Simulation summary

hexagonal Nb₃PbS₆ (P6₃/mcm, No. 193)
functional: HSE06 + spin-orbit coupling
thermopower S (undoped, T = 300 K): 12 uV/K
thermopower S (undoped, T = 600 K): 23 uV/K
thermopower S (undoped, T = 900 K): 34 uV/K

tetragonal Ba₂Fe₂O₅ (P4/mmm, No. 123)
functional: r2SCAN+U
magnetization M: 0.00 μB/atom